First-principles data

PtSbS (space group P213, #198) by BEEF-vdW → unit cell volume (12 atoms) 253.5 Å³
Nb3O (space group R-3c, #167) by r2SCANh → volume of the conventional unit cell (hexagonal axes) 354.5 Å³, number of atoms in the cell 24, volume per atom 14.77 Å³
Na3WO4Cl (space group P4/nmm) by GGA-PBE → unit cell volume (Z = 2) 312.7 Å³
corundum-type Co2O3 by SevenNet-l3i5 (machine-learned potential) → cell volume V (hexagonal axes) 273.4 Å³, number of atoms in the cell 30, volume per atom 9.114 Å³
Au3O2 (space group R-3m, #166) by r²SCAN → cell volume V (hexagonal axes, Z = 3) 246.9 Å³
LaMnIn5 (space group P4/mmm, #123) by r²SCAN → unit cell volume (7 atoms) 176.7 Å³
spinel Co2TiO4 (space group Fd-3m) by PET-OMat-S (machine-learned potential) → unit-cell volume 612.0 Å³, number of formula units Z 8
Rb2AgInCl6 double perovskite by PET-OMAD-S (machine-learned potential) → volume of the conventional unit cell 1095 Å³, number of atoms in the cell 40